HSE06 run on NaNbO2 (space group R3m) finished: volume of the conventional unit cell (hexagonal axes, 12 atoms) = 130.9 Å³